First-principles data

## La2ThPuSe4 in P2/m, no. 10
r²SCAN+rVV10 results
density of states at the Fermi energy including spin-orbit interaction: 0.66 per eV per atom